- Rb2LiGaBi2 [Ibam]: r2SCAN+rVV10 EFG V_zz (Rb) -1.80 ×10²¹ V/m², EFG asymmetry parameter η at the Rb site 0.35, magnitude of e²qQ/h at the Rb site 5.81 MHz, highest Rb NQR frequency 2.96 MHz, EFG V_zz (Li) -0.068 ×10²¹ V/m², EFG asymmetry parameter η at the Li site 0.97